C9H14N4O (space group P-1) by r2SCAN+rVV10 -> mean Bader charge (C) 0.43 e, mean Bader charge (H) 0.09 e, mean Bader charge (O) -0.81 e, mean Bader charge (N) -1.08 e
BiSc5Te4 (space group Immm) by r2SCAN+rVV10 -> mean Bader charge (Bi) -1.62 e, mean Bader charge (Sc) 1.52 e, mean Bader charge (Te) -1.49 e
Ra3SrZn2W2O12 (space group R3m) by DFT-r2SCAN -> mean Bader charge (Ra) 1.64 e, mean Bader charge (Sr) 1.67 e, mean Bader charge (Zn) 1.39 e, mean Bader charge (W) 3.07 e, mean Bader charge (O) -1.29 e
MgAl2SnO6 (space group R3) by DFT-r2SCAN -> mean Bader charge (Mg) 1.76 e, mean Bader charge (Al) 2.59 e, mean Bader charge (Sn) 2.55 e, mean Bader charge (O) -1.58 e
Cs2SrCeSe4 (space group P2/m) by r2SCAN+rVV10 -> mean Bader charge (Cs) 0.77 e, mean Bader charge (Sr) 1.50 e, mean Bader charge (Ce) 1.88 e, mean Bader charge (Se) -1.23 e
Tb2Ni2Sn (space group Immm) by DFT-r2SCAN -> mean Bader charge (Tb) 1.42 e, mean Bader charge (Ni) -0.96 e, mean Bader charge (Sn) -0.92 e
CaZn (space group Pnma) by DFT-r2SCAN -> mean Bader charge (Ca) 1.31 e, mean Bader charge (Zn) -1.31 e
CuGaCr4Te8 (space group F-43m) by r2SCAN+rVV10 -> mean Bader charge (Cu) 0.25 e, mean Bader charge (Ga) 0.69 e, mean Bader charge (Cr) 1.02 e, mean Bader charge (Te) -0.63 e